Simulation summary

When inverse trirutile Cr2WO6 in P42/mnm is calculated with a learned potential, on slabs that it relaxed and DFT didn't, the ⟨γ⟩_Wulff (MLIP-relaxed slabs, not DFT-relaxed) is 1.66 J m⁻², the percentage area of the dominant form in the equilibrium habit, from slabs optimised with a machine-learned interatomic potential and not DFT is 36 %, the equilibrium morphology flatness from MLFF-optimised slabs without DFT re-optimisation is 1, the equilibrium morphology elongation (slabs optimised with an ML potential, not with DFT) is 1.3 and the Wulff shape sphericity (MLIP-relaxed slabs, no DFT relaxation) is 0.94.